Computed values

[HSE06 + SOC] TlIO3 (space group R3m), holes: highest power factor over relaxation time (with a coefficient of at least 100 microvolt per K, 300 K) = 4.5 ×10¹⁰ W/(m K² s)
[r²SCAN+U+rVV10] CoC2O4·2H2O (space group C2/c), (100) surface, ending in H over O: calculated gap at face = 3.03 eV
[r²SCAN] Zr3Cu5 (space group P4/mmm): density of states within about 0.4 eV of the Fermi level = 0.621 states/eV per atom
[r²SCAN and r²SCAN+rVV10] Cd(OH)Cl (space group P63mc) (remark: signs depend on the cell's orientation): ions' part of the Pockels coefficient (r33) = -4.39 pm/V, ions' part of the Pockels coefficient (r51) = 0.54 pm/V, ions' part of the Pockels coefficient (r13) = -0.22 pm/V
[r²SCAN] ZrSnF6 (space group Fm-3m) (remark: has imaginary modes): highest polar longitudinal frequency = 582 cm-1
[r²SCAN] ZrVP (space group Pnma): states at the Fermi level per eV per atom of its element (Zr 4d) = 0.48, states at the Fermi level per eV per atom of its element (V 3d) = 0.70, states at the Fermi level per eV per atom of its element (P 3p) = 0.063
[r²SCAN+rVV10] BaS (100) covered by cubic La (111): shortest distance across = 2.90 Å, interface dipole = 1.32 eV
[r²SCAN+U+rVV10] Cs2CdMnBr6 (space group R-3m): energy above hull = 11 meV/atom, density = 4.65 g/cm³
[r²SCAN+rVV10] CaIn2Bi (space group P4/mmm): shear modulus = 15.1 GPa, Young's modulus = 40.5 GPa, Poisson ratio = 0.34, density = 7.24 g/cm³, hydrostatic bulk modulus = 41.5 GPa, universal anisotropy index = 0.13
[r²SCAN] Sr2RuAuN (space group P4/mmm): quadrupole coupling size (Ru) = 280 MHz, highest NQR line (Ru) = 84.0 MHz, field gradient Vzz (N) = -5.93 ×10²¹ V/m², field gradient's asymmetry (N) = 0.00, quadrupole coupling size (N) = 2.93 MHz, highest NQR line (N) = 2.20 MHz
[r²SCAN+rVV10] Cs3Ca2USe6 (space group C2/m): mean Bader charge (Cs) = 0.77 e, mean Bader charge (Ca) = 1.50 e, mean Bader charge (U) = 2.05 e, mean Bader charge (Se) = -1.23 e
[HISS] ZrTiSe4 (space group P-1) (remark: doubtful: the cell and its end members may not have kept one structure): energy of mixing from ZrSe2 and TiSe2 in the P21/m structure = 27.29 meV/atom
[G0W0+BSE] CsInSe2 (space group C2/c): refractive index at 589 nm with excitons = 2.201
[r²SCAN] LaTiPt2Zn (space group I-4m2): net magnetic moment = 0.1 μB/atom
[r²SCAN] ZrRh2Au (space group P4/mmm): formation energy = -0.7 eV/atom
[r²SCAN] BaNiIO6 (space group P312): field gradient Vzz (Ba) = -16.6 ×10²¹ V/m², field gradient's asymmetry (Ba) = 0.06, quadrupole coupling size (Ba) = 94.7 MHz, highest NQR line (Ba) = 47.4 MHz, field gradient Vzz (Ni) = 9.40 ×10²¹ V/m², field gradient's asymmetry (Ni) = 0.26
[r²SCAN] Y3InO (space group I4/mmm): elastic constant (C11) = 104 GPa, elastic constant (C12) = 85.2 GPa, elastic constant (C13) = 38.2 GPa, elastic constant (C33) = 126 GPa, elastic constant (C44) = 39.5 GPa, elastic constant (C66) = 59.9 GPa
[r²SCAN+rVV10] Ni3Ge (110) covered by Pt3Te4 (0001): work of separation = 2.32 J/m², shortest distance across = 2.46 Å, contact potential = 0.391 eV
[r²SCAN] Ba6Pd2Ag (space group P-31m): states at the Fermi level per eV per atom of its element (Ba 5d) = 0.59, states at the Fermi level per eV per atom of its element (Pd 4d) = 0.039, states at the Fermi level per eV per atom of its element (Ag 4d) = 0.011
[GGA-PBEsol] HfN (space group P63/mmc), (10-11) surface: surface energy = 2.2 J/m2
[r²SCAN] Ir2Al9(010) surface (space group P2_1/c), Al termination above Al: work function = 4.4 eV
[r²SCAN] Ni3Pt12Al (space group P4/mmm): formation energy = -0.2 eV/atom
[r²SCAN with HSE06 band edges] ErBi2O4Cl (space group P4/mmm), Cr_Er: unpaired electrons outside 4f shells (charge +3) = 0.00, unpaired electrons outside 4f shells (charge +2) = 1, unpaired electrons outside 4f shells (charge +1) = 2, unpaired electrons outside 4f shells (charge 0) = 3
[r²SCAN] CuNiCoSe4 (space group Imma): shear modulus = 36.1 GPa, Young's modulus = 96.3 GPa, Poisson ratio = 0.33, density = 6.58 g/cm³, hydrostatic bulk modulus = 96.6 GPa, universal anisotropy index = 0.01